Calculations on Cu2SiO4 [I4_1/amd] (temperature: 300) with Boltzmann equation in the hybrid HSE06 yield a mean width of the phonons, as a share of their frequency, in HSE06 at 300 K of 1.0 % and a share of the lattice thermal conductivity that is tunnelling between modes at 300 K by the Boltzmann equation in HSE06 of 3.12 %. Calculations on a (110)-oriented surface of Ta5W3 [P4/mmm] (9.1 Å thick film) with r²SCAN+SOC yield a surface energy of 2.91 J/m2. With r²SCAN+U, we obtain for BaMnSnF6 [P3] a vibrational free energy (50 K) of 36 meV/atom, a vibrational free energy (100 K) of 33 meV/atom, a vibrational free energy (200 K) of 15 meV/atom, a vibrational free energy (298 K) of -13 meV/atom, a vibrational free energy (600 K) of -140 meV/atom and a vibrational free energy (1000 K) of -367 meV/atom. With r2SCAN, we obtain for Ti3AuO [Pm-3m] a bulk modulus of 179 GPa. Calculations on CaYCo [C2/m] with r2SCAN yield a field gradient Vzz (Co) of -3.68 ×10²¹ V/m², a field gradient's asymmetry (Co) of 0.45, a quadrupole coupling size (Co) of 37.4 MHz and a highest NQR line (Co) of 7.84 MHz. With LDA, we obtain for MgRh2AgB [P4/mmm] a calculated band gap of 0.00 eV. Calculations on Pb on Bi's site in BiSc(BO3)2 [R-3] with HSE06 yield a transition level above valence band (+1/-1) of 1.26 eV and a transition level below conduction band (+1/-1) of 3.86 eV. Calculations on LiSnH [P21/m] with PET-OMat-S (machine-learned potential) yield a formation energy of -0.13 eV/atom. Calculations on Fe3In [Pm-3m] with MS-B86bl yield a volume of 13.6 Å³/atom. Calculations on an isolated sheet of MoSTe [Pmmn] (2-layer-thick film) with r²SCAN+D3(BJ)-ATM yield a cleavage energy of 0.31 J/m2. Calculations on HfFe6Ga6 [Immm] with r2SCAN yield a volume of 13.8 Å³/atom. Calculations on a (110)-oriented surface of CsBrF [I4/mmm] (CsBrF termination above CsBrF) with r²SCAN+rVV10 yield a calculated gap at face of 2.86 eV.